crystal  symmetry  system  functional  remark  surface energy [J/m²]
Rh2Lu Laves phase  -  (100) surface plane, outermost layer a half layer of Rh, subsurface Lu  r2SCAN meta-GGA  -  2.1
Mo4W2Nb3  P-3m1  (10-10) surface plane, slab thickness = 15.5 Å  DFT (PBEsol)  -  3.4
HfIrCu  Cmcm  (111) surface  r2SCAN meta-GGA  -  2.1
IrCr2B2  Pnnm  (221) surface plane, outermost layer Cr2B2, subsurface Ir  r2SCAN meta-GGA  -  2.5
LiMg2InTe4  I-42m  (103) surface  r²SCAN+rVV10  -  0.6
ordered In0.25Ga0.75N  Cm  (10-1) surface plane  r2SCAN meta-GGA  -  1.6
Co6FeMn  P4/mmm  (100) surface plane  r2SCAN meta-GGA  -  2.3
AlInCd4Mg12Tl2Se18  Pm  (001) surface plane  r2SCAN meta-GGA  may be polar  0.8